Simulation summary

crystal; symmetry; theory; result
HfZr2 intermetallic; No. 63; DFT (r2SCAN); resistivity times mean free path along worst axis 24.7 ×10⁻¹⁶ Ω m²
ScAgBi2 intermetallic; No. 129; r²SCAN+rVV10; resistivity times mean free path along worst axis 33.9 ×10⁻¹⁶ Ω m²
Au4In2AlSn3 intermetallic; No. 156; DFT (r2SCAN); resistivity times mean free path along worst axis 28.8 ×10⁻¹⁶ Ω m²
Pd3Zn7 intermetallic; No. 12; DFT (r2SCAN); resistivity times mean free path along worst axis 11.1 ×10⁻¹⁶ Ω m²
tantalum cobalt boride TaCo2B3; No. 62; DFT (r2SCAN); "resistivity times mean free path along worst axis 22.6 ×10⁻¹⁶ Ω m²; spin polarisation of current 35 %"
MoPt14Zn intermetallic; No. 123; DFT (r2SCAN); resistivity times mean free path along worst axis 13.9 ×10⁻¹⁶ Ω m²
CaAuGa2 intermetallic; No. 63; DFT (r2SCAN); resistivity times mean free path along worst axis 19.9 ×10⁻¹⁶ Ω m²
NiCu2Al3 intermetallic; No. 65; DFT (r2SCAN); resistivity times mean free path along worst axis 15.1 ×10⁻¹⁶ Ω m²
HfZr2TaN; P4/mmm; DFT (r2SCAN); resistivity times mean free path along worst axis 12.1 ×10⁻¹⁶ Ω m²
HfAuZn intermetallic; No. 189; DFT (r2SCAN); resistivity times mean free path along worst axis 742 ×10⁻¹⁶ Ω m²
cesium silver tin chloride Cs3AgSn2Cl9; No. 164; r²SCAN+rVV10; resistivity times mean free path along worst axis 80.9 ×10⁻¹⁶ Ω m²
Sr6MgAl2; Immm; DFT (r2SCAN); "resistivity times mean free path along worst axis 77.8 ×10⁻¹⁶ Ω m²; spin polarisation of current -40 %"
SrCo2GeAs; No. 107; DFT (r2SCAN); resistivity times mean free path along worst axis 23.0 ×10⁻¹⁶ Ω m²
manganese zinc nitride Mn7ZnN2; No. 123; DFT (r2SCAN); "resistivity times mean free path along worst axis 52.4 ×10⁻¹⁶ Ω m²; spin polarisation of current 41 %"
HfIrSn; P-62m; DFT (r2SCAN); resistivity times mean free path along worst axis 297 ×10⁻¹⁶ Ω m²
La8In; C2/m; DFT (r2SCAN); resistivity times mean free path along worst axis 22.5 ×10⁻¹⁶ Ω m²
Nb5V2Mo4 intermetallic; No. 12; DFT (r2SCAN); resistivity times mean free path along worst axis 8.91 ×10⁻¹⁶ Ω m²
Zr3Rh4; R-3; DFT (r2SCAN); resistivity times mean free path along worst axis 23.1 ×10⁻¹⁶ Ω m²
Sr3Ag7Sb4; C2/m; DFT (r2SCAN); resistivity times mean free path along worst axis 171 ×10⁻¹⁶ Ω m²
LaFe2Al3 intermetallic; No. 191; DFT (r2SCAN); "resistivity times mean free path along worst axis 17.8 ×10⁻¹⁶ Ω m²; spin polarisation of current 51 %"
zirconium niobium nitride Zr4NbN4; No. 87; DFT (r2SCAN); resistivity times mean free path along worst axis 32.2 ×10⁻¹⁶ Ω m²
La2Mg2Al15 intermetallic; No. 166; DFT (r2SCAN); resistivity times mean free path along worst axis 16.7 ×10⁻¹⁶ Ω m²
Pt5Zn4Ga intermetallic; No. 123; DFT (r2SCAN); resistivity times mean free path along worst axis 13.7 ×10⁻¹⁶ Ω m²
VFePt6; P4/mmm; DFT (r2SCAN); "resistivity times mean free path along worst axis 18.2 ×10⁻¹⁶ Ω m²; spin polarisation of current 9 %"
Y2RhAuIn4 intermetallic; No. 38; DFT (r2SCAN); resistivity times mean free path along worst axis 38.4 ×10⁻¹⁶ Ω m²
WCoRh2 intermetallic; No. 38; DFT (r2SCAN); resistivity times mean free path along worst axis 25.8 ×10⁻¹⁶ Ω m²
magnesium nickel germanide Mg3Ni4Ge4; No. 71; DFT (r2SCAN); resistivity times mean free path along worst axis 18.4 ×10⁻¹⁶ Ω m²
hafnium rhodium gallium boride Hf2Rh5GaB2; No. 127; DFT (r2SCAN); resistivity times mean free path along worst axis 45.7 ×10⁻¹⁶ Ω m²
zinc ruthenium oxide ZnRu2O6; No. 150; DFT (r2SCAN); "resistivity times mean free path along worst axis 217 ×10⁻¹⁶ Ω m²; spin polarisation of current 1 %"
Pr2Co2SiC; No. 71; DFT (r2SCAN); resistivity times mean free path along worst axis 54.1 ×10⁻¹⁶ Ω m²
silver sulfide AgS2; No. 13; DFT (r2SCAN); resistivity times mean free path along worst axis 250 ×10⁻¹⁶ Ω m²
tungsten aluminum silicide W2AlSi3; No. 99; DFT (r2SCAN); resistivity times mean free path along worst axis 40.2 ×10⁻¹⁶ Ω m²